Task: estimate the r²SCAN+rVV10 result for (H3O)Al(H5O2)F5·2H2O (space group Pc).
Answer: theoretical non-polar reference's band gap 7.07 eV

Task: estimate the r2SCAN result for Bi2O7Y2 (space group P2_1).
Answer: theoretical non-polar reference's band gap 1.53 eV